Simulation summary

amorphous Si57H26N17 at 2.455 g/cm³ by r²SCAN+rVV10 (remark: a learned potential made the glass) → vibrational entropy at 300 K 1.61 k_B per atom, zero-point energy 117 meV/atom
amorphous Sn₀.₅₈In₀.₂₄Ga₀.₁₈O₁.₇₉ by r²SCAN+rVV10 (remark: a learned potential made the glass) → vibrational entropy at 300 K 2.43 k_B per atom, zero-point energy 67.4 meV/atom
amorphous Zr64Hf36 oxide by r²SCAN+rVV10 (remark: a learned potential made the glass) → vibrational entropy at 300 K 2.32 k_B per atom, zero-point energy 68.0 meV/atom
amorphous Co75Hf19Ga6 by r2SCAN meta-GGA (remark: a learned potential made the glass) → vibrational entropy at 300 K 3.93 k_B per atom, zero-point energy 32.5 meV/atom
amorphous Sn₀.₀₉Te₀.₇₄S₀.₁₇ by r²SCAN+rVV10 (remark: a learned potential made the glass) → vibrational entropy at 300 K 5.76 k_B per atom, zero-point energy 20.5 meV/atom
amorphous SiCaZrOxNy (Si:Ca:Zr = 64:23:13, O:N = 56:44) by r²SCAN+rVV10 (remark: a learned potential made the glass) → vibrational entropy at 300 K 1.76 k_B per atom, zero-point energy 93.4 meV/atom
amorphous Zr63Ti24Al13 by r2SCAN meta-GGA (remark: a learned potential made the glass) → vibrational entropy at 300 K 4.28 k_B per atom, zero-point energy 29.3 meV/atom
amorphous In57Al30Zr13 oxide by r²SCAN+rVV10 (remark: a learned potential made the glass) → vibrational entropy at 300 K 2.33 k_B per atom, zero-point energy 69.9 meV/atom
amorphous Fe59B32Co9 by r2SCAN meta-GGA (remark: a learned potential made the glass) → vibrational entropy at 300 K 2.66 k_B per atom, zero-point energy 57.1 meV/atom
amorphous Si66B34 oxynitride with 60% N by r²SCAN+rVV10 (remark: a learned potential made the glass) → vibrational entropy at 300 K 1.26 k_B per atom, zero-point energy 118 meV/atom
amorphous Hf₀.₉Al₀.₁O₁.₉₅ by r²SCAN+rVV10 (remark: a learned potential made the glass) → vibrational entropy at 300 K 2.39 k_B per atom, zero-point energy 69.4 meV/atom
amorphous Si₀.₆B₀.₂₆Al₀.₁₄O₁.₈ by r²SCAN+rVV10 (remark: a learned potential made the glass) → vibrational entropy at 300 K 1.70 k_B per atom, zero-point energy 109 meV/atom
amorphous Zr50Ti33Bi17 oxide by r²SCAN+rVV10 (remark: a learned potential made the glass) → vibrational entropy at 300 K 2.38 k_B per atom, zero-point energy 67.3 meV/atom
amorphous Si37La36Hf27 oxide by r²SCAN+rVV10 (remark: a learned potential made the glass) → vibrational entropy at 300 K 2.41 k_B per atom, zero-point energy 75.9 meV/atom
amorphous In73Zn27 oxide by r²SCAN+rVV10 (remark: a learned potential made the glass) → vibrational entropy at 300 K 2.78 k_B per atom, zero-point energy 58.7 meV/atom
amorphous W₀.₆₄Ta₀.₂₄Cu₀.₁₂ by r2SCAN meta-GGA (remark: a learned potential made the glass) → vibrational entropy at 300 K 4.57 k_B per atom, zero-point energy 25.7 meV/atom
amorphous Ta₀.₅Bi₀.₃Al₀.₁₂Nb₀.₀₈O₂.₀₈ by r²SCAN+rVV10 (remark: a learned potential made the glass) → vibrational entropy at 300 K 2.66 k_B per atom, zero-point energy 67.8 meV/atom
amorphous Ta₀.₅₅Ba₀.₁₉Ge₀.₁₅Si₀.₁₁O₂.₀₈₅ by r²SCAN+rVV10 (remark: a learned potential made the glass) → vibrational entropy at 300 K 2.55 k_B per atom, zero-point energy 72.8 meV/atom
amorphous Nb₀.₇₈Ge₀.₂₂ by r2SCAN meta-GGA (remark: a learned potential made the glass) → vibrational entropy at 300 K 4.05 k_B per atom, zero-point energy 30.9 meV/atom
amorphous Sn₀.₆₅In₀.₂₅Ga₀.₁O₁.₈₂ by r²SCAN+rVV10 (remark: a learned potential made the glass) → vibrational entropy at 300 K 2.42 k_B per atom, zero-point energy 67.3 meV/atom
amorphous SiBAlOxNy (Si:B:Al = 89:6:5, O:N = 55:45) by r²SCAN+rVV10 (remark: a learned potential made the glass) → vibrational entropy at 300 K 1.40 k_B per atom, zero-point energy 109 meV/atom
amorphous Ge₀.₀₉Se₀.₈₁S₀.₁ by r²SCAN+rVV10 (remark: a learned potential made the glass) → vibrational entropy at 300 K 5.09 k_B per atom, zero-point energy 27.2 meV/atom
amorphous Ag₀.₂Sb₀.₂₃Se₀.₀₇S₀.₅ by r²SCAN+rVV10 (remark: a learned potential made the glass) → vibrational entropy at 300 K 4.77 k_B per atom, zero-point energy 29.6 meV/atom
amorphous Ga₀.₂₈Ge₀.₀₈Si₀.₂Se₀.₄₄ by r²SCAN+rVV10 (remark: a learned potential made the glass) → vibrational entropy at 300 K 4.13 k_B per atom, zero-point energy 34.6 meV/atom